## ScFeSi (Pnma)
hybrid DFT (HSE06) results
DOS within ~0.4 eV of E_F: 0.622 states/eV per atom

## Mn2Pd4SiGe (C2/m), 2 + 2 superlattice
DFT (PBEsol) results
DOS within ~0.4 eV of E_F: 0.443 states/eV per atom
spin polarization near the Fermi level: -23.33 %
largest on-site spin moment: 3.786 Bohr magnetons